Simulation summary

compound  symmetry  case  theory  remark  E(-/0) - E_VBM [eV]  E_CBM - E(-/0) [eV]
tetragonal AuCl  I4₁/amd  Au vacancy  hybrid DFT (HSE06)  further charges may be stable  0.19  1.96